sillenite-type bismuth silicon oxide; RPBE; computed band gap: 2.50 eV; vs experiment: band gap = 3.25 eV (300 K, photocurrent excitation)